Calculated properties

ordered Ga0.2Al0.8P (I-4), biaxial ε_∥ = +1%, (110) plane by DFT (r2SCAN) → total (electronic + ionic) dielectric constant 10.0